First-principles data

When MnP (Fm-3m) is calculated with r²SCAN, the unit cell volume is 124.9 Å³ and the number of atoms in the cell is 8.
We ran r²SCAN on Mn2Os (Cmcm) and found that its unit cell volume is 161.4 Å³ and its number of formula units Z is 4.
We ran r2SCAN+rVV10 on C₁₂H₈N₄O₉ (P1̄, #2) and found that its unit cell volume is 648.1 Å³ and its number of atoms in the cell is 66.
When Mg2ScRuO6 (R3) is calculated with r²SCAN, the unit cell volume (hexagonal axes, Z = 3) is 321.6 Å³.
We ran r²SCAN on VScO₃ (R3c, #161) and found that its unit cell volume (hexagonal axes) is 325.9 Å³ and its number of formula units Z is 6.
We ran r²SCAN on GaGeSbTe4 (I-4m2) and found that its unit cell volume is 413.2 Å³ and its number of formula units Z is 2.
When NaZnAl2N3 (Pbca) is calculated with r2SCAN+rVV10, the unit cell volume is 639.0 Å³, the number of atoms in the cell is 56 and the volume per atom is 11.41 Å³.
When InCdLiSe₃ (P1, #1) is calculated with MACE-MPA-0 (machine-learned potential), the unit cell volume (Z = 1) is 167.7 Å³.
We ran PBE on PdZn₂O₃ (P2/m, #10) and found that its unit cell volume (12 atoms) is 150.8 Å³.
When GaZn₂Ti₃ (Cmmm, #65) is calculated with r2SCAN+rVV10, the unit cell volume (Z = 2) is 183.7 Å³ and the volume per atom is 15.31 Å³.
We ran r²SCAN on In2O3 (P3121) and found that its unit cell volume is 184.2 Å³, its number of atoms in the cell is 15 and its volume per atom is 12.28 Å³.
We ran PET-OMat-S (machine-learned potential) on In2Al5GaB2P10 (Cm) and found that its unit cell volume is 801.9 Å³, its number of formula units Z is 2 and its volume per atom is 20.05 Å³.